{"compound": "Hf3Pb2", "space_group": "P4/mbm", "method": "r²SCAN", "volume [Å³ per atom]": 23.1}
{"compound": "CdIn2Se4", "space_group": "I4/m", "method": "PBEsol+D3(BJ)", "volume [Å³ per atom]": 25.9}